Computed values

MgRhSc (space group #107) was studied in DFT-PBEsol (remark: doubtful: two programs disagree under PBEsol), where its polarization-averaged intraband plasma energy equals 1.891 eV, its bare in-plane plasma frequency ωp,ab equals 1.644 eV and its bulk resistivity × MFP, basal plane equals 64.97 10⁻¹⁶ Ω m².
Within DFT-r2SCAN, W5Al (space group Cmmm) is found to have a polarization-averaged intraband plasma energy of 3.697 eV and a direction-averaged ρλ of 12.56 10⁻¹⁶ Ω m².